DFT results

GFN1-xTB (tight binding) gives orthorhombic B<sub>4</sub>NPAs<sub>2</sub> (Pmm2) a unit-cell volume of 115.6 Å³, a number of atoms in the cell of 8 and a volume per atom of 14.45 Å³.
r²SCAN+rVV10 predicts that ScInN2 (R-3m) has a unit-cell volume (hexagonal axes) of 144.0 Å³, a number of atoms in the cell of 12 and a volume per atom of 12.00 Å³.